Computed values

We ran r2SCAN on Cu3Sb2Te3 in Pmmn and found that its unit cell volume (16 atoms) is 438.9 Å³ and its volume per atom is 27.43 Å³. When MgCdZnSe2S in P1 is calculated with PBEsol, the unit cell volume is 291.6 Å³ and the number of atoms in the cell is 12. We ran r2SCAN on LaCoSi3 in Cmmm and found that its unit cell volume (20 atoms) is 358.2 Å³ and its volume per atom is 17.91 Å³. We ran r2SCAN on VMo in Fd-3m and found that its unit cell volume is 230.1 Å³ and its number of atoms in the cell is 16. We ran PBEsol on LiMg2 in P-3m1 and found that its unit cell volume (6 atoms) is 129.9 Å³. We ran r²SCAN+rVV10 on ThS3 in Cmcm and found that its unit cell volume (16 atoms) is 422.9 Å³. When UCoAs2 in P4/nmm is calculated with r2SCAN, the unit cell volume is 145.0 Å³ and the number of atoms in the cell is 8. We ran PBEsol on Ti4AlC3 in P63/mmc and found that its unit cell volume (Z = 2) is 189.0 Å³ and its volume per atom is 11.81 Å³. We ran LDA on CsNa2P in R3m and found that its unit cell volume (hexagonal axes) is 383.5 Å³ and its number of formula units Z is 3. We ran PET-OMat-S (machine-learned potential) on FeNiAs4 in R-3m and found that its unit cell volume (hexagonal axes, 18 atoms) is 291.0 Å³ and its volume per atom is 16.16 Å³. When CoIrSb6 in Pmmn is calculated with r2SCAN, the unit cell volume (Z = 4) is 779.8 Å³. When BAlAsSb in R3m is calculated with PBEsol, the unit cell volume (hexagonal axes) is 247.2 Å³ and the number of formula units Z is 3. When InS in Pnma is calculated with r²SCAN+rVV10, the unit cell volume (Z = 8) is 415.0 Å³. We ran SevenNet-0 (machine-learned potential) on HPbOI in Pnma and found that its unit cell volume is 368.0 Å³ and its number of atoms in the cell is 16. We ran rev-vdW-DF2 on SbNbCl4I4 in Pmmm and found that its unit cell volume is 317.8 Å³ and its number of atoms in the cell is 10. We ran r2SCAN on Ca2PbTi2Ta2O12 in P1 and found that its unit cell volume (Z = 1) is 236.4 Å³. We ran PBEsol on La3ZnAg2 in P-3m1 and found that its unit cell volume (6 atoms) is 156.5 Å³. We ran PET-MAD-S 1.6 (machine-learned potential) on Hg3As2 in Pn-3m and found that its unit cell volume is 271.9 Å³, its number of atoms in the cell is 10 and its volume per atom is 27.19 Å³. When Al4Se3STe2 in C2 is calculated with HISS, the unit cell volume is 522.3 Å³ and the number of formula units Z is 2. When Hg6Se5Te in R3 is calculated with PET-OMAD-S (machine-learned potential), the unit cell volume (hexagonal axes) is 1070 Å³ and the number of atoms in the cell is 36. We ran TM on TaRhPt2 in P4/mmm and found that its unit cell volume (4 atoms) is 60.35 Å³. When RbNaBeF4 in P63 is calculated with PBEsol, the unit cell volume (Z = 2) is 228.5 Å³. We ran SOGGA on NbSn2 in I4/mcm and found that its unit cell volume (12 atoms) is 259.1 Å³. When Fe2Co3Ni3 in P4mm is calculated with PBEsol, the unit cell volume is 84.65 Å³ and the number of formula units Z is 1. When Mg5Hg2Se7 in R3m is calculated with HSE06, the unit cell volume (hexagonal axes, 42 atoms) is 1142 Å³. We ran r²SCAN+rVV10 on PdZn3N in Pm-3m and found that its unit cell volume is 65.38 Å³ and its number of atoms in the cell is 5. When Li2BrCl in R-3m is calculated with r2SCAN, the unit cell volume (hexagonal axes, 12 atoms) is 223.7 Å³. When langasite-type Sr3Ga3TaSi2O14 is calculated with r²SCANh, the unit cell volume (Z = 1) is 301.5 Å³. We ran PBE on fcc Pd and found that its unit cell volume (4 atoms) is 61.48 Å³ and its volume per atom is 15.37 Å³. We ran r2SCAN on CaAl2Bi2 in R-3m and found that its unit cell volume (hexagonal axes) is 456.2 Å³ and its number of formula units Z is 3. We ran PBE on Mn3Ru3AsP2 in P-62m and found that its unit cell volume is 125.2 Å³ and its number of atoms in the cell is 9. When Nb3Ni2Si in Fd-3m is calculated with PBEsol, the unit cell volume (96 atoms) is 1362 Å³.